{"compound": "LaAu4Ag", "space_group": "F-43m", "method": "PBEsol", "cell volume [Å³]": 475.5, "number of atoms in the cell": 24}
{"compound": "MoRu₂Ni", "space_group": "#123", "method": "HSE06", "unit cell volume (Z = 1) [Å³]": 52.01}
{"compound": "LiZn₂GaO₄", "space_group": "#121", "method": "PBEsol", "unit-cell volume [Å³]": 180.2, "number of formula units Z": 2}
{"compound": "SrAgCuSi2", "space_group": "F222", "method": "r²SCAN", "unit cell volume (Z = 4) [Å³]": 375.3, "volume per atom [Å³]": 18.77}